When electrons in AuRhS2 [R-3m] is calculated with r²SCAN + spin-orbit coupling (remark: The undoped crystal's own electrons and holes change the coefficient by 10 μV/K or more up to 10¹⁹ per cm³ at 900 K, and the second set's often at heavier doping and lower temperature too. Those values hang on the gap, and on giving electrons and holes the same relaxation time. r2SCAN usually makes a gap too narrow. HSE06 gives these bands a gap of 1.53 eV), the highest power factor over relaxation time (300 K) is 17 ×10¹⁰ W/(m K² s), the highest power factor over relaxation time (600 K) is 47 ×10¹⁰ W/(m K² s) and the highest power factor over relaxation time (900 K) is 91 ×10¹⁰ W/(m K² s).